- La4RhIr2 (C2/m, no. 12): r2SCAN field gradient Vzz (Rh) -11.7 ×10²¹ V/m², field gradient's asymmetry (Rh) 0.35
- SrAu10Al2 (Fmmm, no. 69): r2SCAN field gradient Vzz (Sr) 3.76 ×10²¹ V/m², field gradient's asymmetry (Sr) 0.08, quadrupole coupling size (Sr) 27.8 MHz, highest NQR line (Sr) 4.62 MHz, field gradient Vzz (Al) 0.46 ×10²¹ V/m², field gradient's asymmetry (Al) 0.79
- Ca3ZrTa3N8 (R-3m, no. 166): r2SCAN field gradient Vzz (Ca) -2.97 ×10²¹ V/m², field gradient's asymmetry (Ca) 0.27, quadrupole coupling size (Ca) 2.93 MHz, highest NQR line (Ca) 0.623 MHz, field gradient Vzz (Zr) 3.39 ×10²¹ V/m², field gradient's asymmetry (Zr) 0.00
- YNiAs (P-6m2, no. 187): r2SCAN field gradient Vzz (As) -2.04 ×10²¹ V/m², field gradient's asymmetry (As) 0.00, quadrupole coupling size (As) 15.3 MHz, highest NQR line (As) 7.66 MHz
- AsPO5 (P2_12_12_1, no. 19): r2SCAN field gradient Vzz (As) 5.02 ×10²¹ V/m², field gradient's asymmetry (As) 0.71, quadrupole coupling size (As) 37.8 MHz, highest NQR line (As) 20.4 MHz, field gradient Vzz (P) 1.42 ×10²¹ V/m², field gradient's asymmetry (P) 0.62
- Sr3PdSn3Ge2 (P-62m): r2SCAN field gradient Vzz (Sr) -1.39 ×10²¹ V/m², field gradient's asymmetry (Sr) 0.75, quadrupole coupling size (Sr) 10.3 MHz, highest NQR line (Sr) 1.63 MHz, field gradient Vzz (Pd) 0.88 ×10²¹ V/m², field gradient's asymmetry (Pd) 0.00
- Ba2TaN3 (C2/c): r2SCAN field gradient Vzz (Ta) 8.62 ×10²¹ V/m², field gradient's asymmetry (Ta) 0.92, quadrupole coupling size (Ta) 661 MHz, highest NQR line (Ta) 129 MHz
- SrNi2GeN (Cmcm, no. 63): r2SCAN field gradient Vzz (N) -1.16 ×10²¹ V/m², field gradient's asymmetry (N) 0.34, quadrupole coupling size (N) 0.571 MHz, highest NQR line (N) 0.476 MHz
- Ti4Sb3 (I-43d, no. 220): r2SCAN field gradient Vzz (Ti) 2.17 ×10²¹ V/m², field gradient's asymmetry (Ti) 0.00, quadrupole coupling size (Ti) 12.9 MHz, highest NQR line (Ti) 2.77 MHz, field gradient Vzz (Sb) 1.95 ×10²¹ V/m², field gradient's asymmetry (Sb) 0.00
- cubic GaV4Se8: r2SCAN field gradient Vzz (Ga) 0.00 ×10²¹ V/m², field gradient Vzz (V) -0.41 ×10²¹ V/m², field gradient's asymmetry (V) 0.00, quadrupole coupling size (V) 0.521 MHz, highest NQR line (V) 0.112 MHz
- Ag4SO4 (I-42m, no. 121): r2SCAN field gradient Vzz (O) 13.7 ×10²¹ V/m², field gradient's asymmetry (O) 0.22, quadrupole coupling size (O) 8.50 MHz, highest NQR line (O) 2.53 MHz
- K2NaSbCl6 (P2_1/c, no. 14): r2SCAN+rVV10 field gradient Vzz (K) -0.74 ×10²¹ V/m², field gradient's asymmetry (K) 0.39, quadrupole coupling size (K) 1.09 MHz, highest NQR line (K) 0.556 MHz, field gradient Vzz (Na) 0.179 ×10²¹ V/m², field gradient's asymmetry (Na) 0.94
- Li2La2Si3 (Cmcm, no. 63): r2SCAN field gradient Vzz (Li) -0.05 ×10²¹ V/m², field gradient's asymmetry (Li) 0.25, quadrupole coupling size (Li) 0.053 MHz, highest NQR line (Li) 0.027 MHz
- LaMg2AuGe (I4mm, no. 107): r2SCAN field gradient Vzz (La) 9.91 ×10²¹ V/m², field gradient's asymmetry (La) 0.00, quadrupole coupling size (La) 49.4 MHz, highest NQR line (La) 10.6 MHz, field gradient Vzz (Mg) 0.97 ×10²¹ V/m², field gradient's asymmetry (Mg) 0.32
- La2PtCu4Ga3 (P-4m2, no. 115): r2SCAN field gradient Vzz (La) -2.83 ×10²¹ V/m², quadrupole coupling size (La) 14.1 MHz, highest NQR line (La) 3.02 MHz
- BaPd2SnSb (P4/nmm, no. 129): r2SCAN field gradient Vzz (Sb) -24.3 ×10²¹ V/m², field gradient's asymmetry (Sb) 0.00, quadrupole coupling size (Sb) 319 MHz, highest NQR line (Sb) 95.8 MHz
- Hf3ZrC2Sb2 (P3m1, no. 156): r2SCAN field gradient Vzz (Zr) 2.61 ×10²¹ V/m², field gradient's asymmetry (Zr) 0.00, quadrupole coupling size (Zr) 11.1 MHz, highest NQR line (Zr) 3.34 MHz
- La3TaO7 (Cmmm, no. 65): r2SCAN field gradient Vzz (Ta) 10.6 ×10²¹ V/m², field gradient's asymmetry (Ta) 0.46, quadrupole coupling size (Ta) 809 MHz, highest NQR line (Ta) 170 MHz
- SrNiPdO4 (Imma, no. 74): r2SCAN+U field gradient Vzz (Sr) -9.27 ×10²¹ V/m², field gradient's asymmetry (Sr) 0.27, quadrupole coupling size (Sr) 68.3 MHz, highest NQR line (Sr) 11.3 MHz, field gradient Vzz (Ni) 7.57 ×10²¹ V/m², field gradient's asymmetry (Ni) 0.05
- Mg3Ag3AuZn2 (P-62m, no. 189): r2SCAN field gradient Vzz (Mg) -0.94 ×10²¹ V/m², field gradient's asymmetry (Mg) 0.49, quadrupole coupling size (Mg) 4.54 MHz, highest NQR line (Mg) 1.30 MHz, field gradient Vzz (Ag) -2.54 ×10²¹ V/m²
- Sb3SeI4Cl3 (P3m1, no. 156): r2SCAN+rVV10 field gradient Vzz (Sb) -14.2 ×10²¹ V/m², field gradient's asymmetry (Sb) 0.10, quadrupole coupling size (Sb) 186 MHz, highest NQR line (Sb) 55.7 MHz, field gradient Vzz (Se) -2.71 ×10²¹ V/m², field gradient's asymmetry (Se) 0.00
- ZnGaAlTe4 (I-4): r2SCAN+rVV10 field gradient Vzz (Te) -27.1 ×10²¹ V/m², field gradient's asymmetry (Te) 0.63
- Ba2Zn3InGa4 (P-4m2, no. 115): r2SCAN field gradient Vzz (Ba) 4.38 ×10²¹ V/m², field gradient's asymmetry (Ba) 0.42, quadrupole coupling size (Ba) 25.0 MHz, highest NQR line (Ba) 12.9 MHz, field gradient Vzz (In) -7.93 ×10²¹ V/m², field gradient's asymmetry (In) 0.00
- YAgIn2 (P4/mmm, no. 123): r2SCAN field gradient Vzz (Y) 0.47 ×10²¹ V/m², field gradient's asymmetry (Y) 0.00, field gradient Vzz (Ag) 0.53 ×10²¹ V/m², field gradient's asymmetry (Ag) 0.00, field gradient Vzz (In) 12.3 ×10²¹ V/m², field gradient's asymmetry (In) 0.02
- NaTcRhP2 (I-4m2, no. 119): r2SCAN field gradient Vzz (Na) -0.72 ×10²¹ V/m², field gradient's asymmetry (Na) 0.00, quadrupole coupling size (Na) 1.81 MHz, highest NQR line (Na) 0.904 MHz, field gradient Vzz (Tc) 4.15 ×10²¹ V/m², field gradient's asymmetry (Tc) 0.00
- CaB9N (R-3m, no. 166): r2SCAN field gradient Vzz (Ca) -3.63 ×10²¹ V/m², field gradient's asymmetry (Ca) 0.00, quadrupole coupling size (Ca) 3.58 MHz, highest NQR line (Ca) 0.768 MHz, field gradient Vzz (N) -6.80 ×10²¹ V/m², field gradient's asymmetry (N) 0.00
- Cs3GaS3 (C2/m, no. 12): r2SCAN+rVV10 field gradient Vzz (Ga) 6.05 ×10²¹ V/m², field gradient's asymmetry (Ga) 0.52, quadrupole coupling size (Ga) 25.0 MHz, highest NQR line (Ga) 13.1 MHz
- Y4SnTe2S (Imma, no. 74): r2SCAN+rVV10 field gradient Vzz (Sn) -0.72 ×10²¹ V/m², field gradient's asymmetry (Sn) 0.72, field gradient Vzz (S) 1.15 ×10²¹ V/m², field gradient's asymmetry (S) 0.45, quadrupole coupling size (S) 1.94 MHz, highest NQR line (S) 1.00 MHz
- CaAg2Te2 (P-3m1, no. 164): r2SCAN+rVV10 field gradient Vzz (Te) 7.12 ×10²¹ V/m², field gradient's asymmetry (Te) 0.00
- LaFe2AsN (Cmcm, no. 63): r2SCAN field gradient Vzz (La) 8.01 ×10²¹ V/m², field gradient's asymmetry (La) 0.01, quadrupole coupling size (La) 39.9 MHz, highest NQR line (La) 8.55 MHz, field gradient Vzz (Fe) 1.49 ×10²¹ V/m², field gradient's asymmetry (Fe) 0.86
- Ti3TaMn (C2/m, no. 12): r2SCAN field gradient Vzz (Ta) 4.61 ×10²¹ V/m², field gradient's asymmetry (Ta) 0.32, quadrupole coupling size (Ta) 353 MHz, highest NQR line (Ta) 74.9 MHz, field gradient Vzz (Mn) 2.36 ×10²¹ V/m², field gradient's asymmetry (Mn) 0.36
- RbAgMg2F6 (P4/mmm, no. 123): r2SCAN field gradient Vzz (Rb) 0.052 ×10²¹ V/m², field gradient's asymmetry (Rb) 0.00, quadrupole coupling size (Rb) 0.167 MHz, highest NQR line (Rb) 0.084 MHz, field gradient Vzz (Ag) 0.065 ×10²¹ V/m², field gradient's asymmetry (Ag) 0.00